First-principles data

compound; space group; theory; heat capacity at 50 K and constant volume [J/(mol K)]; heat capacity at 100 K and constant volume [J/(mol K)]; heat capacity at 200 K and constant volume [J/(mol K)]; heat capacity at 298 K and constant volume [J/(mol K)]; heat capacity at 600 K and constant volume [J/(mol K)]; heat capacity at 1000 K and constant volume [J/(mol K)]
Ca5Mn4O9; Cm; r2SCAN+U; 45; 162; 319; 380; 430; 441